Computed values

[r2SCAN] HfTiCSe [P6_3mc]: hyperbolic window width = 0.00 eV, average imaginary part of the interband relative permittivity (800–2500 nm) = 33